EAM (force field) predicts that Ti4Ag (I4/mmm, tetragonal) has a volume of the unit cell (Z = 2) of 179.1 Å³.
r²SCAN predicts that Fe4Ni3 (P6/mmm, hexagonal) has a unit cell volume (Z = 1) of 80.99 Å³.
rev-vdW-DF2 predicts that ZrTi2Sn2Se10 (C2/m, monoclinic) has a unit-cell volume (Z = 2) of 733.0 Å³.
r²SCAN+D4+SOC predicts that La6Al3Zn2Cd (Cmmm) has a cell volume (24 atoms) of 659.5 Å³ and a volume per atom of 27.48 Å³.
LDA gives In4N3As (Amm2, orthorhombic) a volume of the conventional unit cell (16 atoms) of 288.0 Å³.
AM05 gives Ti2Pt2SiGe (P-4m2, tetragonal) a unit cell volume of 101.3 Å³ and a number of formula units Z of 1.
r²SCAN gives Pt2Au (Fd-3m, cubic) a unit-cell volume (Z = 8) of 408.9 Å³.
MS2 predicts that CdBi2 (I4122, tetragonal) has a unit cell volume of 397.7 Å³, a number of formula units Z of 4 and a volume per atom of 33.14 Å³.
PBE gives TaNb2C3 (Immm, orthorhombic) a volume of the unit cell (12 atoms) of 135.0 Å³.
r²SCAN gives Mg3Y4Co2 (P2/m, monoclinic) a unit cell volume (9 atoms) of 215.3 Å³.
r²SCAN gives HgTl4P4Te (R3m, rhombohedral) a volume of the unit cell (hexagonal axes) of 873.1 Å³ and a number of atoms in the cell of 30.
r²SCAN predicts that Sc8RuAg2 (C2/m, monoclinic) has a unit-cell volume (22 atoms) of 472.3 Å³ and a volume per atom of 21.47 Å³.
PET-OMat-S (machine-learned potential) predicts that CsYAg8 (C2/m, monoclinic) has a volume of the conventional unit cell (Z = 2) of 546.9 Å³.
r²SCAN predicts that TaNbMo (P3m1, trigonal) has a unit-cell volume of 51.40 Å³ and a number of atoms in the cell of 3.
PBE predicts that KScTi2O6 (Fm-3m, cubic) has a conventional cell volume of 464.6 Å³, a number of atoms in the cell of 40 and a volume per atom of 11.61 Å³.
r²SCAN gives Cs2CdZrO4 (I-4) a unit cell volume (16 atoms) of 349.2 Å³ and a volume per atom of 21.82 Å³.
MACE-MPA-0 (machine-learned potential) gives ScLuAl2O6 (I-42m, tetragonal) a cell volume (Z = 2) of 194.7 Å³ and a volume per atom of 9.737 Å³.
r²SCAN gives Na2AlGaSe4 (I-4, tetragonal) a volume of the conventional unit cell of 420.2 Å³, a number of formula units Z of 2 and a volume per atom of 26.26 Å³.
r²SCAN gives VMnRh6 (P4/mmm, tetragonal) a unit cell volume (8 atoms) of 108.7 Å³.
PBEsol predicts that CdMnS2 (R3m) (remark: not the ground state) has a unit cell volume (hexagonal axes, 12 atoms) of 274.9 Å³.
r²SCAN gives CsCl-type TiRu a unit cell volume of 28.95 Å³ and a number of formula units Z of 1.
LDA predicts that Ga (R-3m, rhombohedral) has a volume of the conventional unit cell (hexagonal axes, 36 atoms) of 760.5 Å³ and a volume per atom of 21.12 Å³.
PBEsol predicts that Pb4SSe3 (P4/mmm) has a unit cell volume of 222.2 Å³ and a number of formula units Z of 1.
r²SCAN predicts that BaThBr6 (Pmma, orthorhombic) has a unit-cell volume (Z = 2) of 517.4 Å³.
LDA gives InAu2Sb (R-3m) (remark: doubtful: it relaxed to a cell whose proportions differ from the given one's by over 8%) a unit cell volume (hexagonal axes, Z = 3) of 258.5 Å³.
PBEsol gives In2GaBSb4 (Pm) a cell volume (Z = 1) of 227.4 Å³.
mBEEF predicts that AgCu2Pt (P-6m2, hexagonal) has a cell volume V (Z = 1) of 55.20 Å³.
HSE06 predicts that Ba2IrAl (R3m) has a unit cell volume (hexagonal axes, Z = 3) of 447.8 Å³.
r²SCAN+rVV10 gives Tl2SnTe5 (I4/mcm, tetragonal) a conventional cell volume of 1068 Å³ and a number of atoms in the cell of 32.
PET-OMat-S (machine-learned potential) predicts that Mg2TaO3 (P-3m1) has a volume of the unit cell of 59.95 Å³ and a number of atoms in the cell of 6.
PBE predicts that ZrNiSi2 (Pmn21, orthorhombic) has a cell volume V of 115.8 Å³, a number of formula units Z of 2 and a volume per atom of 14.48 Å³.
BEEF-vdW predicts that Mg4Al (Immm) has a unit cell volume (Z = 2) of 214.2 Å³.